Simulation summary

GaPbF5 (space group C2/c, no. 15) by SOGGA -> unit cell volume (28 atoms) 446.1 Å³